Simulation summary

Zn4SeS2Te (Cm, #8), +1.2% uniaxial strain along [100]
functional: PBEsol
min. optical phonon freq. at Γ (imag. as negative): 48.74 1/cm